DFT results

Formula & Space group & System & Theory & Remark & Result \\
\hline
Ru2PtNiSi4 & Amm2 & - & r2SCAN meta-GGA & - & V/N 13.0 Å^3/atom \\
Zr2ZnN & P63/mmc & - & r2SCAN meta-GGA & - & plasma frequency anisotropy ωp,mid/ωp,max along the principal axes 1; solar absorptance αs (flat surface) 45 %; luminous transmittance in daylight (200 nm film) 0.00 %; negative of the ratio of the real to the imaginary part of the permittivity at 555 nm 0.00; reflectivity R(λ = 555 nm) 47 %; 555 nm reflectivity contrast between light polarizations 2 points \\
Ca5Sn2 intermetallic & #66 & - & r2SCAN meta-GGA & - & real part of the relative permittivity at 633 nm 7.4; optical dielectric constant (imaginary part, 633 nm) 24 \\
TaNbWMo intermetallic & #99 & - & SCAN+rVV10 & - & near-Fermi-level density of states (DOS, window half-width ≈ 0.2 eV) 0.568 states/eV per atom; average vF 7.651 10⁵ m/s \\
SrIrZn2 intermetallic & #63 & - & r2SCAN meta-GGA & - & theoretical Eg^SOC 0.00 eV \\
Zn3Hg3SeS3Te2 & #8 & - & Stillinger-Weber (force field) & - & bulk modulus K 69 GPa \\
IrCu2Ga7 intermetallic & #128 & - & r2SCAN meta-GGA & - & hyperbolic window width ΔE 0.00 eV; CIELAB chroma 2; CIE 1976 lightness (L*) 83; a* -1; colour coordinate b* -2; lowest of the three principal plasma energies 2.89 eV \\
NaH7S4O16 & #1 & - & r2SCAN+rVV10 & - & B/G 1.84; longitudinal speed of sound 3.98 km s⁻¹; sound velocity vT (shear mode) 2.24 km s⁻¹; mean sound velocity vm 2.49 km s⁻¹; T_Debye 335 K; lower limit of lattice thermal conductivity 0.96 W m⁻¹ K⁻¹ \\
chalcopyrite copper gallium telluride & #122 & interstitial H & r2SCAN+rVV10 with HSE06 band edges & - & E_ZPL (hole capture, initial charge 0) 0.73 eV \\
KHgTe (potassium mercury telluride) & #12 & - & DFT (PBEsol) & - & electron effective mass 0.17 m_e \\
C14H10Br4FeS9 & #2 & - & r2SCAN+D3(BJ) & - & max. atomic spin moment ms 3.844 Bohr magnetons \\
wurtzite-derived zinc titanium nitride & - & - & r2SCAN meta-GGA & - & electron Fröhlich parameter αe 0.921; polaronic binding energy of a conduction electron 81 meV; electron-polaron mass m_pol 1.3 m_e; dimensionless Fröhlich hole–phonon coupling constant 1.60; binding energy of the hole polaron 142 meV; h⁺ polaron eff. mass 3.8 m_e \\
V3P4O16 & #15 & - & r2SCAN+U+rVV10 & - & saturation magnetic polarisation Js 0.11 T \\
RbVO(P2O7) & P21/c & - & r2SCAN meta-GGA & - & B/G 1.56; longitudinal speed of sound 4.08 km s⁻¹; sound velocity vT (shear mode) 2.40 km s⁻¹; mean sound velocity vm 2.66 km s⁻¹; T_Debye 323 K; lower limit of lattice thermal conductivity 0.82 W m⁻¹ K⁻¹ \\
BaPdSi (barium palladium silicide) & #198 & p-type conduction & r2SCAN + SOC & The undoped crystal's own electrons and holes change the coefficient by 10 μV/K or more up to 10²¹ per cm³ at 300 K, up to 10²¹ at 600 K and up to 10²¹ at 900 K, and the second set's often at heavier doping and lower temperature too. Those values hang on the overlap, and on giving electrons and holes the same relaxation time. HSE06 gives these bands no gap & Seebeck coefficient at 600 K and a carrier concentration of 1e+18 cm⁻³ 16 uV/K; Seebeck coefficient at 600 K and a carrier concentration of 1e+19 cm⁻³ 16 uV/K; Seebeck coefficient at 600 K and a carrier concentration of 1e+20 cm⁻³ 17 uV/K; Seebeck coefficient at 600 K and a carrier concentration of 1e+21 cm⁻³ 19 uV/K \\
galena (PbS) & Fm-3m & Cl on S's site, in the growth that favours it most & r2SCAN+rVV10 with HSE06 band edges & further charges may be stable & defect formation energy at mid-gap 0.04 eV \\
C9H24Al2N2 & #13 & - & r2SCAN+rVV10 shifted to the HSE06 gap & - & direct absorption onset at α = 1 μm⁻¹ 6.33 eV; theoretical absorption onset energy minus bandgap 0.04 eV; direct absorption onset at α = 10 μm⁻¹ 6.96 eV; α_direct at λ = 589 nm 0.00 per μm; photovoltaic efficiency limit of a 0.5 μm film from direct optical transitions 0.0 % \\
In7AlP8 (indium aluminum phosphide) & #216 & P antisite on the In site, 4a site at (0, 0, 0) & r2SCAN+rVV10 with HSE06 band edges & further charges may be stable & (2+/1+) double donor level above the valence band 0.98 eV; (2+/1+) double donor level below the conduction band 0.72 eV; (1+/0) donor level above the valence band 1.23 eV; donor ionization energy (1+/0) 0.47 eV \\
Pd5Al2 & Ibam & - & r2SCAN meta-GGA & - & formation enthalpy -0.69 eV atom⁻¹ \\
LuScTe2BrCl & Pmm2 & -1.5% biaxial strain in the (001) plane & HISS & - & theoretical band gap 1.48 eV \\
Zr4S2Se5Te & #156 & biaxially strained by +1.5% in the (0001) plane, cell otherwise fixed & rev-vdW-DF2 & - & theoretical band gap 0.00 eV \\
Ag2MgMnO4 (silver magnesium manganese oxide) & #10 & - & r2SCAN+U & - & nearest-neighbour bond length d(Mn–O) 1.89 Å; nearest-neighbour bond length d(Mg–O) 2.04 Å; nearest-neighbour bond length d(Ag–O) 2.08 Å \\
Ta3Al & Pm-3n & - & r2SCAN meta-GGA & - & plasma frequency anisotropy ωp,mid/ωp,max along the principal axes 1; solar absorptance αs (flat surface) 39 %; luminous transmittance in daylight (10 nm film) 16 %; negative of the ratio of the real to the imaginary part of the permittivity at 633 nm 0.00; reflectivity R(λ = 633 nm) 59 %; 633 nm reflectivity contrast between light polarizations 0 points \\
Co2InAg3Ru4 intermetallic & #38 & - & r2SCAN+rVV10 & doubtful: it includes the strain energy of another functional's geometry & formation enthalpy 0.28 eV atom⁻¹ \\